First-principles data

We ran r2SCAN with the gap of HSE06, with independent particles on Ge3N4 (germanium(IV) nitride) in P31c and found that its film extinction coefficient at 532 nm is 0.00 and its index of refraction of the film at 532 nm is 2.15.